Calculated properties

Formula & Symmetry & Functional & Result \\
\hline
Li2AmO3 & Cmmm & DFT-r2SCAN & states at Fermi level with spin-orbit coupling 0.33 per eV per atom \\
Mg5Al2Sb6 & Pbam & r²SCAN+rVV10 & states at Fermi level with spin-orbit coupling 0.08 per eV per atom \\
Y$_{3}$Cu$_{4}$Sn$_{4}$ & Immm & DFT-r2SCAN & states at Fermi level with spin-orbit coupling 0.19 per eV per atom \\
Cu14AuAl & Amm2 & DFT-r2SCAN & states at Fermi level with spin-orbit coupling 0.29 per eV per atom \\
CaAgAu$_{3}$ & Cmcm & DFT-r2SCAN & states at Fermi level with spin-orbit coupling 0.27 per eV per atom \\
GaBi (gallium bismuthide) & P4/nmm & r²SCAN+rVV10 & states at Fermi level with spin-orbit coupling 0.21 per eV per atom \\
Hf$_{2}$InP & R3m & DFT-r2SCAN & states at Fermi level with spin-orbit coupling 0.42 per eV per atom \\
LaHfPt & P4/nmm & DFT-r2SCAN & states at Fermi level with spin-orbit coupling 0.77 per eV per atom; cohesive energy with spin-orbit coupling 5.94 eV/atom \\